First-principles data

When CrAl2 (space group No. 63) is calculated with r2SCAN, the theoretical band gap is 0.00 eV.

When P2O3F4 (space group No. 15) is calculated with r2SCAN, the volume is 15.1 Å³/atom.

We ran r2SCAN on a ThCr2Si2-type HoIr2Si2(101) slab (half a layer of Ho termination above Ir) and found that its outer atoms move out from slab middle (Ho) is -0.24 Å.

When p-type transport in LiNbO3-type ZnGeO3 (space group No. 161) is calculated with HSE06 + spin-orbit coupling, the highest power factor over relaxation time (300 K) is 22 ×10¹⁰ W/(m K² s), the highest power factor over relaxation time (600 K) is 43 ×10¹⁰ W/(m K² s) and the highest power factor over relaxation time (900 K) is 54 ×10¹⁰ W/(m K² s).

When Si 2p3/2 core-level photoemission in keatite (SiO2) is calculated with HSE06, the binding energy from the valence band top is 98.93 eV.

We ran PBEsol on Heusler TiRu2Sn (space group Fm-3m) and found that its density of states within about 0.2 eV of the Fermi level is 0.131 states/eV per atom, its shear modulus (Hill average) is 116.8 GPa, its Young's modulus (Hill average) is 299.5 GPa, its elastic constant C11 is 384.9 GPa, its elastic constant C12 is 151.1 GPa and its elastic constant C44 is 116.7 GPa.

We ran PBEsol on ordered GaP0.6As0.4 (space group No. 5) and found that its hole mass (harmonic mean over directions) is 0.161 m_e.

We ran r2SCAN + spin-orbit coupling on electron carriers in GeAsP (space group No. 4) (remark: The undoped crystal's own electrons and holes change the coefficient by 10 μV/K or more up to 10¹⁸ per cm³ at 900 K, and the second set's often at heavier doping and lower temperature too. Those values hang on the gap, and on giving electrons and holes the same relaxation time. r2SCAN usually makes a gap too narrow. HSE06 gives these bands a gap of 1.42 eV) and found that its highest power factor over relaxation time (with a coefficient of at least 100 microvolt per K, 600 K) is 26 ×10¹⁰ W/(m K² s) and its highest power factor over relaxation time (with a coefficient of at least 100 microvolt per K, 900 K) is 59 ×10¹⁰ W/(m K² s).

When Cs2TlCl3 (space group No. 71) ((001) in-plane biaxial strain of +0.75%) is calculated with PBEsol, the lowest optical phonon at the zone centre (negative if imaginary) is -53.45 cm⁻¹.

We ran r2SCAN shifted to the HSE06 gap on Li3Y2USe6 (space group No. 12) and found that its refractive index at 589 nm (along a) is 2.17, its refractive index at 589 nm (along b) is 2.19 and its refractive index at 589 nm (perpendicular to the ab plane) is 2.38.

When SrLaAg2Ge2 (space group No. 164) is calculated with r2SCAN, the volume is 25.0 Å³/atom.

When Pd5Cu4Ag (space group No. 123) is calculated with r2SCAN, the shear modulus is 46.7 GPa, the Young's modulus is 128 GPa, the Poisson ratio is 0.37, the density is 10.7 g/cm³, the hydrostatic bulk modulus is 163 GPa and the universal anisotropy index is 4.9.

We ran HSE06 + spin-orbit coupling on the In0.4375Al0.4375Ga0.125Sb/AlGaSb (25% Al) heterojunction on a (001) In0.1875Al0.8125Sb substrate and found that its electron barrier from the first layer into the second is -0.210 eV, its hole barrier from the first layer into the second is -0.093 eV, its theoretical first layer's gap is 0.940 eV and its theoretical second layer's gap is 0.637 eV.

We ran r2SCAN and HSE06 on Ca2AgF6 (space group No. 2) and found that its static dielectric constant is 7.3.

When SrRhSn2 (space group No. 63) is calculated with r2SCAN (remark: metallic, and in good metals electrons carry most of the heat), the bulk over shear modulus is 1.94, the longitudinal sound speed is 3.79 km/s, the transverse sound speed is 2.09 km/s, the mean sound speed is 2.33 km/s, the Debye temperature is 239 K and the minimum lattice thermal conductivity is 0.53 W/(m K).

When electron carriers in BaI2 (space group No. 189) is calculated with HSE06 + spin-orbit coupling, the Seebeck coefficient at 300 K (doping 1e+18 per cm³) is -409 μV/K, the Seebeck coefficient at 300 K (doping 1e+19 per cm³) is -218 μV/K and the Seebeck coefficient at 300 K (doping 1e+20 per cm³) is -71 μV/K.

We ran r2SCAN + spin-orbit coupling on SbAs3Se6 (space group No. 11) (remark: The undoped crystal's own electrons and holes change the coefficient by 10 μV/K or more up to 10¹⁸ per cm³ at 600 K and up to 10¹⁹ at 900 K, and the second set's often at heavier doping and lower temperature too. Those values, of which some even have their sign reversed, hang on the gap, and on giving electrons and holes the same relaxation time. r2SCAN usually makes a gap too narrow. HSE06 gives these bands a gap of 0.91 eV) and found that its undoped Seebeck coefficient with scattering by density of states (300 K) is -914 μV/K, its undoped Seebeck coefficient with scattering by density of states (600 K) is -498 μV/K and its undoped Seebeck coefficient with scattering by density of states (900 K) is -345 μV/K.

When Nb2Mg (space group No. 139) is calculated with HSE06, the formation energy is 0.31 eV/atom.

When a free-standing 2D crystal of TaMoReSe6 (space group No. 8) (1L) is calculated with HSE06+D3, the cleavage energy is 0.34 J/m2.

We ran r2SCAN on Ba3MgRe2N6 (space group No. 164) and found that its quadrupole coupling size (Re) is 2170 MHz, its highest NQR line (Re) is 651 MHz, its field gradient Vzz (N) is 5.52 ×10²¹ V/m², its field gradient's asymmetry (N) is 0.40, its quadrupole coupling size (N) is 2.73 MHz and its highest NQR line (N) is 2.32 MHz.

When NaBiPo2 (space group No. 166) is calculated with r2SCAN+rVV10, the energy above hull is 0.0 meV/atom, the cohesive energy is 2.62 eV/atom, the density is 7.80 g/cm³ and the formation energy with spin-orbit coupling is -0.372 eV/atom.

We ran r2SCAN+rVV10 on (H3O)BF4 (space group No. 2) and found that its energy above hull is 0.0 meV/atom, its cohesive energy is 4.36 eV/atom and its density is 2.27 g/cm³.

When amorphous (SnO2)0.438(ZnO)0.438(Ga2O3)0.124 is calculated with r2SCAN+rVV10 (remark: a learned potential made the glass), the mean Born charge (Ga) is 3.00 e, the mean Born charge (O) is -2.05 e, the mean Born charge (Sn) is 4.00 e and the mean Born charge (Zn) is 2.19 e.

We ran r2SCAN on Sc5Mg2RhPt2 (space group No. 127) and found that its states at the Fermi level per eV per atom of its element (Sc 3d) is 0.83, its states at the Fermi level per eV per atom of its element (Rh 4d) is 0.56 and its states at the Fermi level per eV per atom of its element (Pt 5d) is 0.091.

We ran HSE06 on cubic antiperovskite Ba3BiN and found that its theoretical band gap is 0.51 eV.

We ran r2SCAN on La2Pr2O4Se3 (space group No. 38) (remark: 4f levels left out) and found that its theoretical band gap is 1.80 eV.

When a H interstitial defect in Y(SeO3)F (space group No. 11) is calculated with r2SCAN with HSE06 band edges, the zero phonon line (electron capture at charge +1) is 2.78 eV and the classical barrier to nonradiative capture (electron capture at charge +1) is 0.04 eV.

When an As dopant on a Se site in RbBSe3 (space group No. 14) (at (0.44, 0.68, 0.68) on a 4e lattice site) is calculated with r2SCAN+rVV10 with HSE06 band edges, the unpaired electrons (charge +1) is 0.00, the unpaired electrons (charge 0) is 1 and the unpaired electrons (charge -1) is 0.00.

When an Al dopant on a Mg site paired with a B dopant on a Mg site in MgO (space group No. 225) is calculated with r2SCAN (remark: Al_Mg–B_Mg(-1) has rearranged away from the named sites; Al_Mg–B_Mg can rearrange into a lower defect), the metastable transition level above valence band (0/-1) is 4.82 eV and the metastable transition level above valence band (-1/-2) is 5.57 eV.

When p-type transport in Ag2AuPS4 (space group No. 42) is calculated with r2SCAN + spin-orbit coupling, the highest power factor over relaxation time (with a coefficient of at least 100 microvolt per K, 300 K) is 6.5 ×10¹⁰ W/(m K² s).

We ran r2SCAN on La2Au3ZnSn4 (space group No. 115) and found that its unscreened plasma energy of free electrons is 3.82 eV, its least unscreened plasma energy over polarisations is 1.91 eV, its lowest plasmon is 12.28 eV, its sunlight absorbed by an opaque piece is 41 %, its daylight through a 10 nm film is 19 % and its width of hyperbolic range is 0.00 eV.

When CuCo4InSe8 (space group F-43m) is calculated with r2SCAN, the formation energy is -0.38 eV/atom.